DFT (PBEsol) run on ZrIrAl (space group P-62m) finished: unit cell volume = 153.3 Å³, number of atoms in the cell = 9, volume per atom = 17.03 Å³
DFT (PBEsol) run on BaSr3Mg2SbAs3 (space group #8) finished: unit cell volume = 606.8 Å³, number of atoms in the cell = 20, volume per atom = 30.34 Å³
HSE06 hybrid DFT run on Mg4As2S (space group #122) finished: unit cell volume = 525.8 Å³, number of formula units Z = 4
DFT (PBE) run on LaFeO2S (space group P4/mmm) finished: unit cell volume (5 atoms) = 72.17 Å³
r2SCAN meta-GGA run on Ni2Be3Si (space group #166) finished: unit cell volume (hexagonal axes) = 345.2 Å³, number of formula units Z = 6
DFT (PBEsol) run on Rb2AuBr (space group Fm-3m) finished: unit cell volume = 539.9 Å³, number of atoms in the cell = 16
r2SCAN meta-GGA run on HfTa4Fe6Sb5 (space group I-4) finished: unit cell volume = 535.0 Å³, number of atoms in the cell = 32
CHGNet 0.3.0 (machine-learned potential) run on Hf5Fe4Zn (space group #123) finished: unit cell volume (10 atoms) = 159.6 Å³
r2SCAN+D3(BJ)-ATM run on Cd3Zn3S2Se4 (space group P3m1) finished: unit cell volume (12 atoms) = 291.3 Å³
HSE06 hybrid DFT run on RbCaF3 (space group #140) finished: unit cell volume (Z = 4) = 357.0 Å³
optB86b-vdW run on MgIr2 (space group #227) finished: unit cell volume (Z = 8) = 396.1 Å³
r2SCAN+D4 run on D03 Fe3Ga finished: unit cell volume = 192.6 Å³, number of formula units Z = 4
DFT (PBEsol) run on Co2PtNi4 (space group #44) finished: unit cell volume = 156.6 Å³, number of formula units Z = 2
r2SCAN meta-GGA run on HoCrO4 (space group #88) finished: unit cell volume (Z = 4) = 276.5 Å³
r2SCAN meta-GGA run on BaAuInO4 (space group #81) finished: unit cell volume (Z = 4) = 446.9 Å³
r2SCAN meta-GGA run on BaPdSiGe2 (space group #42) finished: unit cell volume = 421.6 Å³, number of atoms in the cell = 20
EAM (force field) run on TiMo4 (space group #12) finished: unit cell volume (Z = 2) = 159.9 Å³
r2SCAN+rVV10 run on ScInSe3 (space group F222) finished: unit cell volume = 1991 Å³, number of atoms in the cell = 80
r2SCAN+U run on Ti2O3 (space group Fddd) finished: unit cell volume = 884.8 Å³, number of atoms in the cell = 80
r2SCAN meta-GGA run on Ni2CuAl2 (space group #156) finished: unit cell volume = 131.2 Å³, number of atoms in the cell = 10
DFT (PBE) run on hcp Zn (space group P63/mmc) finished: unit cell volume (2 atoms) = 30.25 Å³
DFT (PBEsol) run on Cd3PbS4 (space group #221) finished: unit cell volume (8 atoms) = 169.6 Å³
HSE06+D3 run on CrP4 (space group #15) finished: unit cell volume = 297.2 Å³, number of formula units Z = 4, volume per atom = 14.86 Å³
DFT (PBE) run on delta-WN (space group #187) finished: unit cell volume = 20.63 Å³, number of formula units Z = 1, volume per atom = 10.32 Å³
vdW-DF3-opt1 run on W2Ti2Ge3Si5 (space group #99) finished: unit cell volume = 172.4 Å³, number of formula units Z = 1, volume per atom = 14.37 Å³
GFN1-xTB (tight binding) run on 2H-GaAs finished: unit cell volume (4 atoms) = 96.26 Å³, volume per atom = 24.06 Å³
r2SCAN+rVV10 run on CuSbP2Te6 (space group #148) finished: unit cell volume (hexagonal axes) = 1808 Å³, number of atoms in the cell = 60, volume per atom = 30.14 Å³
MACE-MPA-0 (machine-learned potential) run on ZrTa3C4 (space group #12) finished: unit cell volume (Z = 2) = 185.1 Å³, volume per atom = 11.57 Å³
rigid-ion Morse (force field) run on Ba2Ca4TiO8 (space group #139) finished: unit cell volume (30 atoms) = 494.2 Å³
r2SCAN+rVV10 run on CuMnVSe4 (space group #74) finished: unit cell volume = 557.2 Å³, number of formula units Z = 4, volume per atom = 19.90 Å³
DFT (PBEsol) run on Cs3Rb3Cl3I2Br (space group #35) finished: unit cell volume (Z = 2) = 870.8 Å³
r2SCAN meta-GGA run on BeHgGe2P4 (space group #82) finished: unit cell volume (16 atoms) = 317.0 Å³